Calculations on LiGaGe-type lithium zinc antimonide with hybrid DFT (HSE06) yield a magnetic moment per formula unit of 0.00 μB.
With DFT (r2SCAN), we obtain for strontium samarium oxide (Fd-3m, cubic) (remark: 4f moments left out) a total spin moment of 0.00 μB/formula unit.